First-principles data

1. trigonal W$_3$O$_7$ (No. 143): r²SCAN conventional cell volume (20 atoms) 226.8 Å³
2. CaMgAu2 (R-3m): PBEsol unit cell volume (hexagonal axes, 12 atoms) 254.8 Å³